With r²SCAN, we obtain for K2BiMoO8P (Ibca) a maximum polar LO phonon wavenumber of 1105 cm^-1. Calculations on half-Heusler SnAuEr (F-43m) with GW (G₀W₀@HSE06) (remark: 4f levels left out) yield a calculated direct band gap of 1.39 eV, a Z_VBM of 0.79 and a Z(CBM) of 0.79. With r2SCAN+rVV10 with HSE06 band edges, we obtain for P63/mmc Cr2AlC(0001) on top of I-43d Bi4Ge3O12(100) (remark: this method failed a lab check: a barrier's change between two metals on one substrate) an n-type Schottky barrier height of 1.71 eV and a p-type Schottky barrier height of 2.87 eV. With r2SCAN with HSE06 band edges, we obtain for the hydrogen interstitial (H_i) in erbium pyrogermanate (Er2Ge2O7) (remark: 4f levels left out) a (+/-) defect level above the top of the valence band of 4.25 eV and a (+/-) defect level below the bottom of the conduction band of 1.53 eV.